Computed values

Within r²SCAN, Zr2NiP2 (P63/mmc) is found to have a ρλ product along the least favorable axis of 55.2 ×10⁻¹⁶ Ω m².